DFT results

Calculations on Au2MgNi (space group P4/mmm) with r2SCAN yield an interband ε2 (3 eV) of 13 and an interband ε2 (5 eV) of 5.0.
With r2SCAN, we obtain for CsO6OsTa (space group Imma) a mean spins with what they induce (Os) of 1.98 μB.
With r2SCAN, we obtain for CaO6Pd3 (space group Cmmm) a mean Bader charge (Ca) of 1.60 e, a mean Bader charge (Pd) of 1.33 e and a mean Bader charge (O) of -0.93 e.
With r²SCAN with HSE06 band edges, we obtain for the manganese interstitial (Mn_i) in bixbyite O3Y2 a transition level above valence band (+3/+2) of 1.78 eV, a transition level below conduction band (+3/+2) of 3.88 eV, a transition level above valence band (+2/+1) of 4.14 eV and a transition level below conduction band (+2/+1) of 1.51 eV.
Calculations on AlCuMg2Se4 (space group I-42m) (+3% biaxial strain in (100), no Poisson relaxation) with r2SCAN (remark: without LO-TO splitting) yield a top optical phonon of 331 cm⁻¹.
As measured, unstrained O3V2 (phase not stated) has a band gap of 0.6 eV (approximate, insulating phase below about 150 K). Calculations on corundum O3V2 (under biaxial strain of -3% in the (10-10) plane) with LDA yield a theoretical band gap of 0.00 eV.
With r2SCAN, we obtain for Ba2SrRuO6 (space group I4/m) (-1.5% biaxial strain in the (001) plane) (remark: not the ground state) a lowest optical phonon at the zone centre (negative if imaginary) of 75.20 cm⁻¹.
With r2SCAN, we obtain for Ta4VRu3 (space group Pmmm) a field gradient Vzz (V) of -4.98 ×10²¹ V/m², a field gradient's asymmetry (V) of 0.18, a quadrupole coupling size (V) of 6.27 MHz and a highest NQR line (V) of 1.34 MHz.
With HSE06, we obtain for a substitutionally disordered alloy of Sb0.75Ga1.25O3 (space group C2/m) (remark: The cell didn't keep the structure that is given, since its atoms moved up to 1.7 Å from their sites, so its values are those of a distorted form) a theoretical band gap of 3.16 eV.
With r2SCAN, we obtain for the (11-1) surface of Ti5Co2Pd13 (space group C2/m) a surface energy of 1.90 J/m².
Calculations on B9BaLiO15 (space group R3c) with r2SCAN yield a field gradient Vzz (Li) of 0.29 ×10²¹ V/m², a field gradient's asymmetry (Li) of 0.00, a quadrupole coupling size (Li) of 0.283 MHz, a highest NQR line (Li) of 0.142 MHz, a field gradient Vzz (Ba) of 9.13 ×10²¹ V/m² and a field gradient's asymmetry (Ba) of 0.00.
Calculations on CoLa2Ru2 (space group Immm) with r2SCAN yield a resistivity times mean free path along worst axis of 20.2 ×10⁻¹⁶ Ω m² and a spin polarisation of current of -12 %.
Calculations on CTlZr2 MAX phase with r2SCAN yield a theoretical band gap with spin-orbit coupling of 0.00 eV.
With HSE06, we obtain for IrO4Rh (space group Cmmm) a sizes of the largest moments within atomic spheres (Ir) of 0.56 μB and a sizes of the largest moments within atomic spheres (O) of 0.16 μB.
Calculations on Ga4Nb2Ti (space group I4/mmm) with r2SCAN yield an interband ε2 (3 eV) of 18 and an interband ε2 (5 eV) of 11.
Calculations on ordered AlP0.25As0.75 (space group P3m1) with PBEsol yield a lowest optical phonon at the zone centre (negative if imaginary) of 57.40 cm⁻¹, a mean electronic relative permittivity of 9.209, a mean lattice thermal conductivity at 300 K of 40.05 W/(m K), a lattice thermal conductivity across the c axis at 300 K of 44.49 W/(m K), a lattice thermal conductivity along the c axis at 300 K of 31.18 W/(m K) and a mean lattice thermal conductivity at 300 K with a single isotope of each element of 40.05 W/(m K).